Simulation summary

According to HSE06, Ca2MoO4 (Pbca) has a sizes of the largest moments within atomic spheres (Mo) of 1.02 μB.

At the HSE06 level, α-HMnO2 shows a sizes of the largest moments within atomic spheres (Mn) of 3.31 μB.

At the HSE06 level, K2Co(SeO4)2·6H2O (P21/c) shows a sizes of the largest moments within atomic spheres (Co) of 2.63 μB.

According to HSE06, Cl6MnPdTl (P1) has a sizes of the largest moments within atomic spheres (Mn) of 3.67 μB.

According to HSE06, La2InO2 (I4/mmm) has a sizes of the largest moments within atomic spheres (In) of 0.51 μB.

According to HSE06, MgMn8O30Si10 (P1) has a sizes of the largest moments within atomic spheres (Mn) of 4.28 μB.

At the HSE06 level, Na4PdS8Ti3 (Pm) shows a sizes of the largest moments within atomic spheres (Pd) of 0.94 μB, a sizes of the largest moments within atomic spheres (Ti) of 0.75 μB and a sizes of the largest moments within atomic spheres (S) of 0.11 μB.

According to HSE06, Nb2NpO8 (C2/m) has a sizes of the largest moments within atomic spheres (Np) of 0.83 μB.